DFT results

barium zirconium titanium oxide (Ba4Zr3TiO12) (I4mm), vacant zirconium site (VZr), crystallographic site 2a located at 0, 0, 0.25 by r2SCAN with HSE06 band edges (remark: By its imaginary polar vibration the perfect crystal would distort at 0 K, and these numbers are for the undistorted form) → number of unpaired electrons (q = +3) 1, number of unpaired electrons (q = 0) 0.00, number of unpaired electrons (q = -4) 0.00
Y8PtTe4Se3 (R-3m) by r2SCAN+rVV10 → R at λ = 450 nm 23 %, R at λ = 550 nm 27 %, R at λ = 633 nm 31 %, R at λ = 650 nm 32 %
Sc6IrCu5 intermetallic (Cmmm) by r²SCAN → hyperbolic window width 0.00 eV, mean interband ε″ (800–2500 nm) 22
HfZr3N4 (Pm-3m) by r²SCAN → ΔE_f -1.92 eV atom⁻¹
C4H4CoN2O6V2 (C2/c) by r2SCAN+rVV10 → modulus of rigidity (G) 28.4 GPa, Young's modulus E 72.6 GPa, Poisson coefficient 0.28, volumetric mass density 2.77 g/cm³, bulk modulus (K) 50.2 GPa, elastic anisotropy (universal index) 0.67
MnRhAs (P-62m) by r²SCAN → directionally averaged linear thermal expansion coefficient α_L at 1000 K 14.5 ppm/K
rubidium hafnium titanium nitride (RbHfTiN3) (Cmcm) by r²SCAN → E(VB) − E(VB−1) 0.00 eV
cobalt arsenide (Co7As4) (Amm2) by r²SCAN → magnetic moment per atom 0.04 μB per atom
amorphous In2O3, Pd on In's site, mean over sites by HSE06 (remark: this method missed its lab check; a learned potential made the glass) → vertical CTL (0 → +1) vs. VBM 0.10 eV, E_C − E_t, vertical transition 0 → +1 2.02 eV, vertical CTL (-1 → 0) vs. VBM 0.60 eV, E_C − E_t, vertical transition -1 → 0 1.52 eV, vertical CTL (-2 → -1) vs. VBM 1.80 eV, E_C − E_t, vertical transition -2 → -1 0.31 eV
Li6NdB3O9 (P21/c) by r2SCAN shifted to the HSE06 gap → refractive index (589 nm, 22° from c) 1.60, refractive index along the b axis at 589 nm 1.66, index of refraction at 589 nm along a principal axis tilted 38° from a 1.66
AuSn(0001) on top of Xe(111) by r2SCAN+rVV10 with HSE06 band edges (remark: this method failed a lab check: a barrier's change between two metals on one substrate) → E_c − E_F at the interface 3.24 eV, E_F − E_v at the interface 3.73 eV
Hg5Zn3Se4Te4 (Cm), P1 ordering, 50% unlike pairs by Stillinger-Weber (force field) → ΔE relative to the Cm ordered structure (58% unlike pairs) 2.539 meV per atom
calcium oxide (CaO2) (C2/c), interstitial hydrogen (H_i), atomic chemical potentials pinned by the products of host decomposition by r2SCAN with HSE06 band edges (remark: further charges may be stable) → defect formation energy at mid-gap 0.09 eV
delafossite AgScO2 (R-3m) by r²SCAN → K_0 137 GPa
B1 GaP, (001) facet, thickness t = 12.7 Å by PBEsol → work function 4.80 eV [expt.: GaP (F-43m): work function 4.8 eV]
a-Si-La-Sr-O-N (cation ratio Si:La:Sr = 55:25:20, N/(N+O) = 0.19) by r²SCAN (remark: a learned potential made the glass) → formation energy per atom (ΔE_f) -2.840 eV atom⁻¹